Calculated properties

r²SCAN predicts that Rb2MgHg3F12 in R-3m has a computed total gap width in the non-metallic spin channel of 3.48 eV.